Calculated properties

According to GGA-PBEsol, lithium fluoride has a unit-cell volume of 64.30 Å³ and a number of formula units Z of 4. According to r²SCAN, Mg<sub>2</sub>RuCu (P4/mmm) has a unit cell volume of 59.33 Å³, a number of atoms in the cell of 4 and a volume per atom of 14.83 Å³. According to SevenNet-l3i5 (machine-learned potential), Ti<sub>4</sub>Cr<sub>2</sub>AlSn (R-3m) has a cell volume V (hexagonal axes) of 380.3 Å³ and a number of atoms in the cell of 24. According to LDA, Ta4Mo2C3 (P3m1) has a unit-cell volume (Z = 1) of 115.9 Å³. At the GGA-PBEsol level, WCo5 (Cmmm) shows a unit cell volume of 130.8 Å³ and a number of atoms in the cell of 12. According to r²SCAN, Y<sub>2</sub>BiSbSe<sub>6</sub> (Pm) has a volume of the unit cell (Z = 1) of 271.6 Å³. According to r²SCAN, Sr<sub>2</sub>HfTiO<sub>6</sub> (P2<sub>1</sub>/c) has a volume of the unit cell of 255.8 Å³, a number of formula units Z of 2 and a volume per atom of 12.79 Å³. According to PBE+U, BaLa2Ni2O7 (I4/mmm) has a unit-cell volume (24 atoms) of 317.3 Å³. According to r²SCAN, SrMgPd (P4/nmm) has a cell volume of 153.6 Å³ and a number of formula units Z of 2. At the r²SCAN+rVV10 level, potassium plumbite (P-1) shows a volume of the conventional unit cell of 435.8 Å³, a number of formula units Z of 4 and a volume per atom of 21.79 Å³. According to SG4, Ti<sub>3</sub>Rh<sub>2</sub>Pt<sub>2</sub> (C2/m) has a cell volume V (14 atoms) of 206.2 Å³. According to r²SCAN, WMoO<sub>6</sub> (P1) has a volume of the conventional unit cell of 360.5 Å³, a number of atoms in the cell of 24 and a volume per atom of 15.02 Å³. At the SG4 level, Au2ZnGeS4 (I-42m) shows a unit-cell volume (16 atoms) of 329.8 Å³. At the GGA-PBEsol level, LaZrN2 (R-3m) shows a unit cell volume (hexagonal axes, 12 atoms) of 171.0 Å³. At the optB86b-vdW level, half-Heusler MgCuBi (F-43m) shows a cell volume V of 259.8 Å³ and a number of atoms in the cell of 12. According to r²SCAN+rVV10, Sb<sub>8</sub>S<sub>3</sub> (R-3m) has a unit cell volume (hexagonal axes) of 918.4 Å³ and a number of formula units Z of 3. At the r²SCAN level, Ag2CdGeS2Te2 (Fmm2) shows a volume of the conventional unit cell of 875.4 Å³, a number of atoms in the cell of 32 and a volume per atom of 27.36 Å³. At the PET-OMat-S (machine-learned potential) level, KNa2P (Pmmn) shows a cell volume V (Z = 2) of 230.1 Å³. According to r²SCAN, CaPdCu4 (F-43m) has a unit cell volume (Z = 4) of 345.6 Å³. At the vdW-DF3-opt1 level, Cs<sub>4</sub>AgI<sub>3</sub> (Cmmm) shows a cell volume (Z = 2) of 860.8 Å³ and a volume per atom of 53.80 Å³. According to GGA-PBE, MnFe<sub>2</sub>B (Pnma) has a unit cell volume (16 atoms) of 152.0 Å³. According to HSE06, MgYCo4 (F-43m) has a volume of the conventional unit cell of 370.5 Å³ and a number of formula units Z of 4. At the r²SCAN level, Sc<sub>3</sub>Al<sub>3</sub>WO<sub>12</sub> (R3) shows a unit cell volume (hexagonal axes) of 596.9 Å³ and a number of atoms in the cell of 57. According to HSE06, CsLiTeBr<sub>6</sub> (P312) has a volume of the conventional unit cell of 359.1 Å³ and a number of atoms in the cell of 9. According to r²SCAN+rVV10, Ta2WPtSe8 (P3m1) has a volume of the conventional unit cell of 260.9 Å³, a number of atoms in the cell of 12 and a volume per atom of 21.74 Å³. At the r²SCAN+U level, LiVF4 (P21/c) shows a unit cell volume (Z = 2) of 130.2 Å³. According to MACE-MPA-0 (machine-learned potential), ZrFeP (Pnma) has a unit cell volume of 167.2 Å³ and a number of formula units Z of 4. At the LDA level, rock-salt scandium nitride (Fm-3m) shows a unit-cell volume (Z = 4) of 86.80 Å³. At the r²SCAN level, YPd<sub>7</sub>Zn<sub>5</sub> (Imm2) shows a cell volume (26 atoms) of 398.1 Å³. At the MACE-MPA-0 (machine-learned potential) level, MgHf<sub>2</sub>O<sub>5</sub> (Cmcm) shows a unit-cell volume of 434.2 Å³ and a number of atoms in the cell of 32. According to PET-OMat-S+D3(BJ) (machine-learned potential), RbKLa<sub>2</sub>S<sub>4</sub> (C2/m) has a unit-cell volume of 465.9 Å³ and a number of formula units Z of 2. At the r²SCAN+D3(BJ) level, AuAg<sub>2</sub>S<sub>2</sub> (I4/mmm) shows a unit-cell volume of 201.1 Å³, a number of formula units Z of 2 and a volume per atom of 20.11 Å³.